Calculated properties

ordered Nb0.75Ta0.25Si2 [C222, #21] by r²SCAN => unit cell volume 350.5 Å³, number of atoms in the cell 24